DFT results

| Crystal | Symmetry | Method | Result |
|---|---|---|---|
| rhombohedral Lu$_{4}$Sn$_{3}$GeO$_{14}$ | R-3m, No. 166 | MACE-MPA-0 (machine-learned potential) | cell volume V (hexagonal axes) 803.4 Å³; number of atoms in the cell 66; volume per atom 12.17 Å³ |
| CdGe2Br6 | C2/m | r2SCAN+rVV10 | cell volume V (Z = 2) 522.0 Å³ |
| monoclinic Pt$_{6}$NiPdSi$_{8}$ | Pm, No. 6 | PBE | cell volume V 239.2 Å³; number of formula units Z 1; volume per atom 14.95 Å³ |
| orthorhombic Li$_{3}$BrI$_{2}$ | Imm2, No. 44 | PBEsol | cell volume V 350.0 Å³; number of formula units Z 2 |